- Na₂InNpCl₆ [R3]: HSE calculated least direct gap 3.76 eV
- Li5V2N5 [C2/m]: HSE calculated least direct gap 2.73 eV, calculated band gap with spin-orbit coupling 2.34 eV
- SrLu₃GaSiO₉ [P2₁/c]: r²SCAN calculated least direct gap 4.39 eV
- Sc₃O₃N [P2₁/m]: r²SCAN calculated least direct gap 1.62 eV
- ZnCN₂ [I4̄2d]: PBE0 calculated least direct gap 6.00 eV, density 3.26 g/cm³, energy above competing phases -88 meV/atom
- KMnF4 [P21/c]: HSE calculated least direct gap 3.72 eV
- K₃Al₂(AsO₄)₃ [Pna2₁]: HSE calculated least direct gap 5.37 eV, calculated band gap with spin-orbit coupling 5.37 eV
- C₃₀H₂₂Fe₂N₄O₄ [P1̄]: HSE calculated least direct gap 4.76 eV, calculated band gap with spin-orbit coupling 4.72 eV
- La₄AuO₄I₃ [Amm2]: HSE calculated least direct gap 3.39 eV, calculated band gap with spin-orbit coupling 3.04 eV, calculated least direct gap with spin-orbit coupling 3.30 eV
- CsLiOs₂O₈ [C2/m]: HSE calculated least direct gap 1.76 eV
- RbYTe₂ [P6₃/mmc]: HSE calculated least direct gap 2.91 eV
- Co₄Cr₂O₉ [P3̄c1]: HSE calculated least direct gap 3.68 eV
- SrMo₃O₆(PO₄)₂ [P2₁/m]: HSE calculated least direct gap 2.26 eV
- Li2Sn(OH)6·2H2O [P21/c]: HSE calculated least direct gap 6.11 eV, calculated band gap with spin-orbit coupling 6.09 eV, calculated least direct gap with spin-orbit coupling 6.11 eV
- CeZnF₆ [R3̄]: r²SCAN calculated least direct gap 2.44 eV
- LiFe(HPO₃)₂ [I4̄2d]: HSE calculated least direct gap 4.13 eV
- NaBC₆H₃F₅ [P2₁]: HSE calculated least direct gap 5.04 eV, calculated band gap with spin-orbit coupling 4.99 eV
- LiZr2Rh2CuSn2 [R3m]: HSE calculated least direct gap 0.86 eV
- Li₈Sr₈Mg₂Ga₈Al₁₃SiN₃₁ [P1]: HSE calculated least direct gap 3.42 eV, calculated band gap with spin-orbit coupling 3.36 eV
- Sn(SO₄)₂·2H₂O [P2₁/c]: HSE calculated least direct gap 5.85 eV, calculated band gap with spin-orbit coupling 5.77 eV, calculated least direct gap with spin-orbit coupling 5.85 eV
- Bi₂S₆O₂₁ [P1̄]: HSE calculated least direct gap 5.98 eV
- NaTlS₂ [R3̄m]: HSE calculated least direct gap 1.72 eV, calculated band gap with spin-orbit coupling 1.53 eV, calculated least direct gap with spin-orbit coupling 1.72 eV
- ZnAlPS [R3m]: HSE calculated least direct gap 3.14 eV
- K₃PrNd₂S₆ [C2/m]: r2SCAN+rVV10 (remark: 4f levels left out) calculated least direct gap 2.83 eV
- Cs8(SH)4(SeH)3F [Pm]: HSE calculated least direct gap 4.35 eV, calculated band gap with spin-orbit coupling 4.32 eV
- YAg₂F₅ [Pnma]: r²SCAN calculated least direct gap 2.30 eV
- NH4BC4N4 [I41/a]: HSE calculated least direct gap 7.77 eV, calculated band gap with spin-orbit coupling 7.74 eV
- La₂PH₃ [P3̄m1]: r²SCAN calculated least direct gap 1.68 eV
- SrBi2TiO6 [R3]: HSE calculated least direct gap 4.08 eV, calculated band gap with spin-orbit coupling 3.28 eV, calculated least direct gap with spin-orbit coupling 3.32 eV
- Na₄Ni₅O₁₀ [P1̄]: HSE calculated least direct gap 2.04 eV
- Ni₂GeSe₄ [Pnma]: HSE calculated least direct gap 1.79 eV
- Cs₃TlBr₆ [P2₁/c]: r2SCAN+rVV10 calculated least direct gap 2.35 eV, calculated band gap with spin-orbit coupling 2.17 eV